Simulation summary

Q: What does DFT-r2SCAN give for Ga2RuCa6 [P-62m]?
A: The magnetic moment on the ruthenium atom is 0.08 Bohr magnetons and the magnetic moment on the gallium atom is 0.08 Bohr magnetons.